DFT results

With r2SCAN+rVV10, we obtain for potassium aluminate (space group Pbca) a magnetic moment per formula unit of 0.00 μB. With r2SCAN+U+rVV10, we obtain for Mo₃RbBr₇ (space group Cc) a magnetic moment per formula unit of 0.00 μB. With HSEsol, we obtain for NaAlSiS4 (space group I222) a magnetic moment of 0.00 μB/formula unit. Calculations on K2PtBr6 (space group P4/mnc) with r2SCAN+rVV10 yield a magnetic moment of 0.00 μB per formula unit. With rev-vdW-DF2, we obtain for lithium difluorophosphate (space group C2/m) a total magnetic moment per formula unit of 0.00 μB. With vdW-DF-cx, we obtain for lithium iron phosphate (space group Pnma) (remark: in its own antiferromagnetic order) a magnetic moment of 0.00 μB/formula unit. With GGA-PBEsol, we obtain for ThLaP₂ (space group P4/mmm) a magnetic moment per formula unit of 0.00 μB. With LDA, we obtain for B2 HfCo (space group Pm3̄m) (remark: not the ground state) a net magnetic moment of 0.24 μB per formula unit.